Calculated properties

With MS1, we obtain for a (11-20) slab of ordered Hg₀.₅Zn₀.₅Se₀.₅Te₀.₅ (space group P3m1, no. 156) (film thickness 10.7 Å) a surface electron affinity of 4.27 eV.